Formula & Theory & γ_int [J m-2] \\
\hline
ScNi on Ge(001) & r2SCAN & -0.68 \\
Zn on GaSb(110) & r2SCAN & 0.64 \\
Zr on top of BP(110) & r2SCAN & -1.54 \\
VRh on top of diamond(111) & r2SCAN & 3.28 \\
HfPt3 on β-Ga2O3(100) & r2SCAN & 0.12 \\
Nb₆C₅ on top of c-BN(110) & r2SCAN & 4.42 \\
ErPt₂ on top of diamond(110) & r2SCAN & 4.20 \\
Ru on top of CdSe(101̄0) & r2SCAN & 1.53 \\
Ru on Ga2AsSb(001) & r2SCAN & 0.90 \\
Ho on top of InAlP₂(001) & r2SCAN & -2.97 \\
VPd₃ on top of β-Ga₂O₃(100) & r2SCAN & 1.44 \\
ScRh on top of AlN(101̄0) & r2SCAN & 1.78 \\
Al on top of InAlAs₂(110) & r2SCAN & 0.93 \\
Pt₅Ga₃ on top of diamond(100) & r2SCAN & 3.92 \\
ZrN on top of Ga₂AsP(110) & r2SCAN & 1.70 \\
Nb₅Si₃ on top of AlGaN₂(0001) & r2SCAN & 1.83 \\
RuGa on top of c-BN(110) & r2SCAN & 3.57 \\
RhSn₂ on top of 6H-SiC(0001̄) & r2SCAN & 1.41 \\
PdCoO₂ on top of AlN(101̄0) & r2SCAN & -1.73 \\
Lu on top of AlAs(001) & r2SCAN & -2.26 \\
Ru₂Si on top of Si(110), with interfacial Be & r2SCAN & -0.27 \\
Be on α-Ga2O3(11-20) & r2SCAN & -4.82 \\
Ti₃Sb on top of ZnO(101̄0) & r2SCAN & -3.15 \\
Cr on top of ZnSe(001) & r2SCAN & 1.85 \\